r²SCAN+U run on Li2Cr3NbO8 [P63mc] finished: net spin moment = 0.00 μB/atom
r2SCAN run on Zr2NbIr [Ama2] finished: intrinsic resistivity at 300 K = 81.2 μΩ·cm
PBEsol run on HfZr3 [P63/mmc] finished: density ρ = 8.43 g cm⁻³, energy relative to competing phases = 29 meV atom⁻¹, DOS at EF = 0.86 per eV per atom
rev-vdW-DF2 run on NbMoS4 [R3m], 1 + 1 superlattice finished: electronic DOS in a window of about ±0.4 eV centered on the Fermi energy = 0.381 states/eV per atom
r2SCAN run on MoTeO6 [R-3] finished: mean onsite force constant of the molybdenum atoms = 549 N/m, mean onsite force constant of the tellurium atoms = 653 N/m, mean onsite force constant of the oxygen atoms = 237 N/m
r2SCAN run on Sc8PSe4S3 [R-3m] finished: cell volume per atom = 19.2 Å3/atom
r2SCAN run on LaY3Sc4O12 [Pm], 300 K finished: lattice thermal conductivity κL in the a direction = 3.0 W/(m·K), b-axis lattice thermal conductivity = 2.8 W/(m·K), κ_lat (c axis) = 3.1 W/(m·K)
PBEsol run on W2Ta3 [C2/m] finished: θD from elastic constants = 267.5 K; vs measured: Ta0.60W0.40 (alloy, A2 (bcc), Im-3m): Debye temperature 291 K (calorimetric, low-temperature limit)